Simulation summary

revTPSS run on monoclinic MnSiO3 (P2_1/c, monoclinic) finished: volume of the unit cell = 466.4 Å³, number of formula units Z = 8
BLYP run on trigonal ScTlSe2O8 (P-3m1, trigonal) finished: unit cell volume (Z = 1) = 224.8 Å³, volume per atom = 18.73 Å³